{"formula": "Cd2Hg3SeTe4", "sg": "Imm2", "xc": "PBE", "unit-cell volume [Å³]": 688.4, "number of formula units Z": 2, "volume per atom [Å³]": 34.42}
{"formula": "SiGe₃", "sg": "P3m1", "xc": "GFN1-xTB (tight binding)", "unit cell volume [Å³]": 189.1, "number of formula units Z": 2}
{"formula": "HgMn₅Se₂Te₄", "sg": "P3m1", "xc": "PET-OMat-S (machine-learned potential)", "volume of the unit cell (Z = 1) [Å³]": 370.7}
{"formula": "Ag2CuIn", "sg": "P3m1", "xc": "PET-MAD-S 1.6 (machine-learned potential)", "cell volume V [Å³]": 139.5, "number of atoms in the cell": 8}
{"formula": "AlPb₂NbO₆", "sg": "Pmm2", "xc": "r2SCAN", "volume of the unit cell (Z = 1) [Å³]": 123.1}
{"formula": "LiBe₂PH₂", "sg": "P2₁/m", "xc": "r2SCAN", "unit cell volume (Z = 2) [Å³]": 141.0}
{"formula": "Ti₂NiSi₂", "sg": "P4/mbm", "xc": "r2SCAN", "unit cell volume (Z = 2) [Å³]": 137.3}
{"formula": "PdAuSn₈", "sg": "C222", "xc": "SevenNet-0 (machine-learned potential)", "unit cell volume [Å³]": 512.7, "number of atoms in the cell": 20}